Computed values

compound  space group  theory  remark  result
MnNi2  Immm  PBEsol  not the ground state  cell volume 63.01 Å³; number of atoms in the cell 6; volume per atom 10.50 Å³
Sn$_{3}$SiSeO$_{7}$  C2, monoclinic  MACE-MPA-0 (machine-learned potential)  -  volume of the conventional unit cell (Z = 2) 349.7 Å³
TlTmTe$_{2}$  R$\bar{3}$m, rhombohedral  r2SCAN+rVV10  -  unit cell volume (hexagonal axes, Z = 3) 401.2 Å³
BaSrZr$_{2}$S$_{6}$  P$\bar{6}$m2, hexagonal  PBE  -  unit cell volume (10 atoms) 255.8 Å³
AgFeAs  P4/nmm, tetragonal  MACE-MPA-0 (machine-learned potential)  -  conventional cell volume (Z = 2) 92.60 Å³
Cr$_{6}$FeNi$_{5}$  Immm, orthorhombic  PBEsol  -  volume of the unit cell (Z = 2) 271.9 Å³; volume per atom 11.33 Å³
HfZrSnS2Te3Se  Cm  HSE06+D3(BJ)  -  unit cell volume 473.9 Å³; number of formula units Z 2; volume per atom 26.33 Å³
InAsO$_{3}$  R3m, rhombohedral  r2SCAN  -  unit cell volume (hexagonal axes, 15 atoms) 233.7 Å³; volume per atom 15.58 Å³
Zr$_{2}$TiN$_{3}$  P$\bar{3}$m1, trigonal  PBEsol  -  volume of the unit cell 65.81 Å³; number of atoms in the cell 6
PtPd3Ni2Si3  Amm2  SevenNet-l3i5 (machine-learned potential)  -  unit cell volume (18 atoms) 241.5 Å³
Ca$_{8}$AuSn$_{2}$  C2/m, monoclinic  r2SCAN  -  unit cell volume (22 atoms) 705.1 Å³
Sc4Ir2Pt  R-3m  r2SCAN  -  unit cell volume (hexagonal axes) 396.7 Å³; number of atoms in the cell 21; volume per atom 18.89 Å³
CsKCu$_{2}$Cd$_{2}$S$_{4}$  Cmm2, orthorhombic  r2SCAN  -  unit-cell volume (20 atoms) 521.2 Å³
RbNdTa2O6  R-3m  r2SCAN  -  conventional cell volume (hexagonal axes, 30 atoms) 464.1 Å³; volume per atom 15.47 Å³
Hf2S5  P21/m  r2SCAN+rVV10  -  unit cell volume 1494 Å³; number of atoms in the cell 70; volume per atom 21.34 Å³
ordered LuTe$_{0.5}$S$_{0.5}$  R$\bar{3}$m, rhombohedral  LDA  -  conventional cell volume (hexagonal axes) 261.9 Å³; number of atoms in the cell 12
W$_{2}$Co$_{3}$Rh$_{3}$  Pm, monoclinic  r2SCAN  -  conventional cell volume (8 atoms) 103.8 Å³
Tl$_{2}$BiAuCl$_{6}$  P1, triclinic  r2SCAN+rVV10  -  cell volume (Z = 1) 289.8 Å³
Sc5Sb4S  I4/mmm  HSE06  -  conventional cell volume 474.9 Å³; number of atoms in the cell 20
ordered In$_{1.5}$Al$_{0.5}$S$_{3}$  Cm, monoclinic  HSE06+D3(BJ)  -  unit cell volume (20 atoms) 430.6 Å³
HfTiC  Pmn2$_{1}$, orthorhombic  HSE06  -  unit cell volume 87.91 Å³; number of formula units Z 2
Ti$_{2}$Cr$_{2}$N$_{3}$  I4/mmm, tetragonal  r2SCAN  -  cell volume V (14 atoms) 135.6 Å³
B$_{3}$N$_{2}$As  P$\bar{6}$m2, hexagonal  LDA  -  unit-cell volume (Z = 2) 141.6 Å³
YCoRuGe$_{2}$  I$\bar{4}$m2, tetragonal  r2SCAN  -  unit-cell volume (Z = 2) 166.5 Å³
BiPt$_{3}$O$_{4}$  Pm$\bar{3}$n, cubic  r2SCAN  -  unit cell volume (16 atoms) 209.0 Å³
Zr6CoSb2  P-62m  r2SCAN  -  unit cell volume 191.2 Å³; number of atoms in the cell 9
K2Ge2Si2O7  P-3m1  r2SCAN+rVV10  -  volume of the unit cell (Z = 1) 188.5 Å³
Pb2SnTiO6  Pmm2  PBE  -  cell volume (Z = 1) 148.8 Å³
scandium oxybromide  I4/m, tetragonal  r2SCAN+rVV10  -  volume of the unit cell 465.4 Å³; number of formula units Z 8; volume per atom 19.39 Å³
Ti$_{3}$Fe$_{2}$Zn  P4/mmm, tetragonal  r2SCAN  -  unit cell volume (6 atoms) 84.24 Å³
Sc$_{3}$MoRu$_{2}$  P4/mmm, tetragonal  HSE06  -  unit cell volume 102.5 Å³; number of atoms in the cell 6
GdPtSb  F-43m  r2SCAN  -  unit cell volume (12 atoms) 291.4 Å³; volume per atom 24.28 Å³